| Crystal | Space group | Method | Unit-cell volume [Å³] | Number of formula units Z |
|---|---|---|---|---|
| orthorhombic Hf3PbO | Cmcm | OFR2 | 355.1 | 4 |